Simulation summary

DFT-r2SCAN predicts that Ca3BiNiO6 (C2/c) (remark: another spin order may be lower) has a total magnetic moment of 1.02 μB per formula unit.
DFT-PBE gives rhombohedral intermetallic Ti$_{4}$FeIr$_{2}$Ni (R-3m) (remark: another spin order may be lower) a total spin moment per formula unit of 0.54 μB.
DFT-PBE gives hexagonal intermetallic YFe$_{3}$GaBi (P-6m2) (remark: not the ground state) a net magnetic moment per formula unit of 5.30 μB.
r2SCAN+rVV10 predicts that trigonal CaBi$_{2}$Cl$_{2}$ (calcium bismuth chloride) (P-3m1) has a net magnetic moment of 0.00 μB/formula unit.